formula	symmetry	functional	result
Ga3AlN2Sb2	Pm	PET-OMat-S (machine-learned potential)	cell volume 154.6 Å³; number of atoms in the cell 8; volume per atom 19.33 Å³
Y6Au2C	P21/c	r2SCAN meta-GGA	cell volume (18 atoms) 458.8 Å³
SnGeBi2Sb2S8	P2	MACE-MPA-0 (machine-learned potential)	cell volume 365.8 Å³; number of formula units Z 1; volume per atom 26.13 Å³
SrMnF6	R-3m	r2SCAN meta-GGA	cell volume (hexagonal axes) 296.6 Å³; number of atoms in the cell 24
Be4BC2N	R-3m	r2SCAN meta-GGA	cell volume (hexagonal axes) 185.5 Å³; number of atoms in the cell 24; volume per atom 7.730 Å³
Li3AgI4	Amm2	HSE06 hybrid DFT	cell volume (Z = 2) 539.0 Å³; volume per atom 33.69 Å³
BaCd2O3	P-3m1	DFT-LDA	cell volume (Z = 1) 87.42 Å³
westerveldite (FeAs)	-	CHGNet 0.3.0 (machine-learned potential)	cell volume 106.4 Å³; number of formula units Z 4
monoclinic As2Te3	-	rev-vdW-DF2	cell volume (20 atoms) 574.5 Å³
CuAg7O4	R-3m	BLYP+D3(BJ)	cell volume (hexagonal axes) 627.7 Å³; number of formula units Z 3
K4HCl2Br	P2/m	r2SCAN meta-GGA	cell volume 248.8 Å³; number of atoms in the cell 8
Li2O2	P-62m	r2SCAN meta-GGA	cell volume (12 atoms) 96.36 Å³
ScZrS	P4/nmm	r2SCAN meta-GGA	cell volume (Z = 2) 120.3 Å³
ZnMn3N2	P63/mmc	r2SCAN meta-GGA	cell volume (Z = 2) 132.1 Å³
Ca2NiSn2O7	P-421m	PBE+U	cell volume (24 atoms) 374.4 Å³
Ta5Ru	C2/m	r²SCAN+D3(BJ)+SOC	cell volume 202.8 Å³; number of formula units Z 2; volume per atom 16.90 Å³
LiVO2	P63/mmc	r2SCAN meta-GGA	cell volume 64.48 Å³; number of atoms in the cell 8
Ba2TiSnO6	Fm-3m	CAM-B3LYP	cell volume 534.7 Å³; number of formula units Z 4
Cs2Li4BiSb	Pmm2	PBEsol+D3(BJ)+SOC	cell volume (Z = 1) 233.5 Å³; volume per atom 29.19 Å³
CdMgMo2O8	P2	PET-MAD-S 1.6 (machine-learned potential)	cell volume (12 atoms) 140.3 Å³
Bi2S3	R-3m	MACE-MPA-0+D3(BJ) (machine-learned potential)	cell volume (hexagonal axes) 387.4 Å³; number of atoms in the cell 15; volume per atom 25.83 Å³
Mg(SCN)2	Pm	r2SCAN meta-GGA	cell volume (Z = 1) 121.5 Å³; volume per atom 17.35 Å³
HfZrN2S	Cm	DFT (PBEsol)	cell volume 413.4 Å³; number of formula units Z 6; volume per atom 13.78 Å³
Ra2ZnSeO6	Fm-3m	HSE06 hybrid DFT	cell volume (40 atoms) 532.4 Å³; volume per atom 13.31 Å³
YAgGa2Al	I-4m2	DFT-LDA	cell volume (Z = 2) 179.6 Å³; volume per atom 17.96 Å³
Sc6AsS5	C2/m	r²SCAN+SOC	cell volume (Z = 2) 435.8 Å³; volume per atom 18.16 Å³
TeO3	Cmcm	r²SCAN+rVV10	cell volume (Z = 4) 203.4 Å³
W2Ni2AgAu	Imma	r2SCAN meta-GGA	cell volume 349.5 Å³; number of formula units Z 4
Zn2STe	R3m	Stillinger-Weber (force field)	cell volume (hexagonal axes) 291.4 Å³; number of atoms in the cell 12
VO2	C2/m	r²SCAN+U	cell volume (Z = 12) 493.2 Å³
AgCu2Cl3	I-4m2	GFN1-xTB (tight binding)	cell volume (12 atoms) 273.5 Å³; volume per atom 22.79 Å³
MgZn2S3	P3m1	PET-OMAD-S (machine-learned potential)	cell volume 121.7 Å³; number of atoms in the cell 6